First-principles data

BaIn2CrF8 in P-1
functional: r²SCAN+U
elastic constant (C11): 61.1 GPa
elastic constant (C12): 43.7 GPa
elastic constant (C13): 39.7 GPa
elastic constant (C22): 99.2 GPa
elastic constant (C23): 24.9 GPa
elastic constant (C33): 67.1 GPa